Simulation summary

Task: estimate the r2SCAN result for Ca3Zn4Si2 in C2/m.
Answer: real part ε1 of the complex permittivity for 633 nm light -4.9 and dielectric loss factor ε″ at 633 nm wavelength 18